DFT results

1. delafossite copper tantalum nitride, hole-type charge carriers: r2SCAN + SOC (remark: The undoped crystal's own electrons and holes change the coefficient by 10 μV/K or more up to 10¹⁸ per cm³ at 600 K and up to 10¹⁹ at 900 K, and the second set's often at heavier doping and lower temperature too. Those values hang on the gap, and on giving electrons and holes the same relaxation time. r2SCAN usually makes a gap too narrow. HSE06 gives these bands a gap of 1.45 eV) highest power factor over relaxation time (300 K) 31 ×10¹⁰ W/(m K² s), highest power factor over relaxation time (600 K) 73 ×10¹⁰ W/(m K² s), highest power factor over relaxation time (900 K) 100 ×10¹⁰ W/(m K² s)
2. CaNb2O6 in C2/m, holes: HSE06 + SOC highest power factor over relaxation time (300 K) 12 ×10¹⁰ W/(m K² s), highest power factor over relaxation time (600 K) 30 ×10¹⁰ W/(m K² s), highest power factor over relaxation time (900 K) 36 ×10¹⁰ W/(m K² s)